First-principles data

Formula & Space group & Method & Magnetic moment [μB/formula unit] \\
\hline
V2Ta6CaSr7O24 & R32, no. 155 & r2SCAN & 4.0 \\
PbGdNa & P6_3/mmc, no. 194 & PBE & 0.00 \\